{"formula": "AsAuSb", "sg": "P213", "xc": "r2SCAN+rVV10, harmonic", "lowest phonon among the waves that double the cell (negative if imaginary) by r2SCAN [cm⁻¹]": 35, "highest phonon at Γ without the LO shift by r2SCAN [cm⁻¹]": 199, "lowest optical phonon at Γ (negative if imaginary) by r2SCAN [cm⁻¹]": 54, "mean phonon frequency by r2SCAN [cm⁻¹]": 127, "zero-point energy by r2SCAN [meV per atom]": 23.5, "ratio of the lowest phonon gap's upper edge to its lower (1 if there is no gap) by r2SCAN": 1.09}
{"formula": "Ag4CuI5", "sg": "C2/m", "xc": "r2SCAN+rVV10, harmonic", "lowest phonon among the waves that double the cell (negative if imaginary) by r2SCAN [cm⁻¹]": 14, "highest phonon at Γ without the LO shift by r2SCAN [cm⁻¹]": 148, "lowest optical phonon at Γ (negative if imaginary) by r2SCAN [cm⁻¹]": 21, "mean phonon frequency by r2SCAN [cm⁻¹]": 79, "zero-point energy by r2SCAN [meV per atom]": 14.6, "ratio of the lowest phonon gap's upper edge to its lower (1 if there is no gap) by r2SCAN": 1.05}